Calculated properties

ordered Ba0.5Sr0.25Ca0.25S [P2/m]; r²SCAN+rVV10; bulk modulus divided by modulus of rigidity 1.65; speed of sound (longitudinal) 4.92 km s⁻¹; transverse speed of sound 2.85 km s⁻¹; average speed of sound 3.16 km s⁻¹; θ_D 307 K; theoretical minimum κ_L 0.63 W/mK
BaAg2Se2 [Pnma]; DFT-HSE06; calculated E_g 1.14 eV
InAl4P5 [R3m]; DFT-PBEsol; lowest zone-center optical phonon frequency (negative if imaginary) 48.82 cm⁻¹; average ε_∞ 8.752; direction-averaged lattice contribution to the thermal conductivity at 300 K 30.26 W/mK; phonon thermal conductivity perpendicular to the c-axis at 300 K 39.10 W/mK; Tr(κ_L)/3 at 300 K with zero isotopic mass variance 30.30 W/mK; orientationally averaged refractive index in the long-wavelength limit 2.958
hafnium zinc nitride Hf2ZnN [P63/mmc]; WC; density of states within about 0.2 eV of the Fermi energy 0.409 states/eV per atom
K2TaSbO6 [Fm-3m]; G0W0 with spin-orbit coupling; calculated E_g 5.08 eV
MnS2 [Fd-3m]; DFT-HSE06; largest local magnetic moment (spin contribution) 3.491 μ_B [lab value: MnS2 (pyrite, Pa-3): ordered moment = 5 μB (for Mn)]
Rb2TeBr2Cl2I2 [C2/m], -4.5% [010] uniaxial strain; evGW0@r²SCAN; calculated E_g (direct) 3.800 eV
calcium vanadium oxide Ca3V10O25 [P1]; r²SCAN+U shifted to the HSE06 gap; index of refraction at 589 nm for light polarized almost perpendicular to the ac-plane 2.05; refractive index at 19° from [001] at a wavelength of 589 nm 2.44; refractive index for 589 nm light polarised at an angle of 17° to the a-axis 3.66
UPTe [I4/mmm], neutral vacancy on the P sublattice, 30 atoms per supercell, pure elements as reference; DFT-HSE06 (remark: doubtful: it includes the strain energy of another functional's geometry); formation enthalpy -1.50 eV
Sc2Fe3Cu intermetallic [P63/mmc]; DFT-r2SCAN; color coordinate L* 78; colour parameter a* 2; CIELAB b* 0.00; C*_ab 2
LaNdRhIrO6 [Cm], temperature: 300; DFT-r2SCAN; lattice contribution to the thermal conductivity at 300 K, maximized over direction (Boltzmann equation, r2SCAN functional) 27.22 W/mK; isotope-pure κ_ph at T = 300 K, averaged over directions (BTE, r2SCAN) 18.67 W/mK; relative weight of four-phonon processes in the scattering of heat-conducting phonons at 300 K (r2SCAN Boltzmann transport) 3.6 %; phonon MFP at 50% of cumulative κ_L at 300 K from the Boltzmann transport equation with r2SCAN 45.8 nm; aa component of the lattice thermal conductivity tensor at 300 K (BTE with r2SCAN force constants) 13.09 W/mK; lattice thermal conductivity along the b axis at 300 K (BTE, r2SCAN) 27.22 W/mK
lanthanum selenide La6Se5 [C2/m]; r²SCAN+rVV10; electron occupation of the 5d subshell per lanthanum atom 2.1; mean energy of the filled lanthanum 5d states measured from the Fermi level -2.74 eV; electron occupation of the 4f subshell per lanthanum atom 0.2; mean energy of the filled lanthanum 4f states measured from the Fermi level -2.32 eV; electron occupation of the 4p subshell per selenium atom 4.4; mean energy of the filled selenium 4p states measured from the Fermi level -4.44 eV